According to r2SCAN+rVV10, CuS(0001) (P6<sub>3</sub>/mmc) covered by Pt(111) (Fm-3m) has a shortest distance across of 2.47 Å. At the r2SCAN+rVV10 level, Fm-3m Au(111) on P-3m1 PtS2(0001) shows a shortest distance across of 2.46 Å and an interface dipole of -0.0263 eV. At the r2SCAN+rVV10 level, RbDyS<sub>2</sub>(10-11) (R-3m) covered by ScAl<sub>3</sub>(100) (Pm-3m), fit 3 shows a shortest distance across of 2.54 Å and an interface dipole of 1.66 eV. At the r2SCAN+rVV10 level, Cs<sub>2</sub>O(0001) (R-3m) covered by Sr(10-10) (P6<sub>3</sub>/mmc) shows a shortest distance across of 4.54 Å and an interface dipole of 1.09 eV. At the r2SCAN+rVV10 level, CaPtO<sub>3</sub>(011) (Cmcm) covered by Al(100) (Fm-3m) shows a shortest distance across of 1.74 Å and an interface dipole of -1.31 eV. According to r2SCAN+rVV10, Si(100) (Fd-3m) covered by AlInP<sub>2</sub>(100) (P-4m2) [zincblende (110)] has a shortest distance across of 2.20 Å. According to r2SCAN+rVV10, BeO(10-10) (P6<sub>3</sub>mc) covered by Pd<sub>13</sub>Te<sub>3</sub>(111) (Fd-3m) has a shortest distance across of 2.25 Å and an interface dipole of 0.29 eV. According to r2SCAN+rVV10, LaSF(001) (P4/nmm) covered by TiW(100) (Fd-3m) [bcc (100)] has a shortest distance across of 2.39 Å and an interface dipole of -0.57 eV.